DFT results

Formula & Space group & Method & Result \\
\hline
AgRuS3 & P2_1/c & r²SCAN+rVV10 & volume of the unit cell (60 atoms) 989.4 Å³ \\
MgTa2O6 (magnesium tantalate) & P4_2/mnm & DFT (r2SCAN) & volume of the conventional unit cell (Z = 2) 205.0 Å³; volume per atom 11.39 Å³ \\
Sr4Pd5P5 & Cmcm & DFT (r2SCAN) & cell volume (Z = 4) 1136 Å³ \\
LiGaBr4 (lithium tetrabromogallate) & I-4 & r²SCAN+rVV10 & unit-cell volume 356.5 Å³; number of formula units Z 2 \\
YSc3Sb3Te & Amm2 & DFT (r2SCAN) & unit cell volume 426.2 Å³; number of formula units Z 2; volume per atom 26.64 Å³ \\
Pd5IrTe4 & C2 & DFT (r2SCAN) & conventional cell volume (Z = 2) 424.0 Å³ \\
H2TaNbO6 & R3 & DFT (r2SCAN) & volume of the unit cell (hexagonal axes, 30 atoms) 269.3 Å³ \\
Fe3Co2Ni7 & Pmmm & EAM (force field) & unit cell volume (Z = 1) 133.6 Å³ \\
Ag16Ta15MoO48 & P1 & DFT (r2SCAN) & cell volume (80 atoms) 968.0 Å³; volume per atom 12.10 Å³ \\
InAl2BP4 & Cm & DFT (PBEsol) & cell volume V (Z = 2) 306.1 Å³; volume per atom 19.13 Å³ \\
Nb3Sb & Pm-3n & DFT (PBEsol) & cell volume V 143.6 Å³; number of atoms in the cell 8 \\
LiSrNbO4 & I-4 & DFT (r2SCAN) & unit cell volume 203.7 Å³; number of atoms in the cell 14 \\
RbTiO(BO3) & P3 & DFT (r2SCAN) & unit cell volume 98.70 Å³; number of formula units Z 1 \\
ZrTiO4 (zirconium titanate) & C2/m & SevenNet-0 (machine-learned potential) & cell volume V (24 atoms) 319.6 Å³ \\
CaCuGe & P6_3/mmc & DFT (r2SCAN) & unit cell volume (Z = 2) 123.4 Å³ \\
FeCo4 & I4/m & hybrid DFT (HSE06) & conventional cell volume 118.6 Å³; number of atoms in the cell 10 \\
Rb2SnH6 & Fm-3m & DFT (PBEsol) & conventional cell volume (36 atoms) 593.4 Å³; volume per atom 16.48 Å³ \\
AuGaTe2 & I-42d & PET-MAD-S 1.6 (machine-learned potential) & unit cell volume 480.7 Å³; number of formula units Z 4 \\
Ca3Au2Zn2As4 & P-3m1 & DFT (r2SCAN) & volume of the conventional unit cell (Z = 1) 241.6 Å³ \\
Ti3TaAl2C2 & P3m1 & PET-OMat-S (machine-learned potential) & volume of the unit cell 113.1 Å³; number of atoms in the cell 8 \\
NbTi2InB & P4/mmm & TM & cell volume V (Z = 1) 81.08 Å³; volume per atom 16.22 Å³ \\
W2MnFe & P4/mmm & PET-OMat-S (machine-learned potential) & cell volume (4 atoms) 54.23 Å³; volume per atom 13.56 Å³ \\
Ac5GeTe4 & I4/m & r²SCAN+rVV10 & unit cell volume 736.4 Å³; number of formula units Z 2 \\
IrSiAs & Pmn2_1 & DFT (r2SCAN) & unit cell volume (Z = 2) 97.74 Å³ \\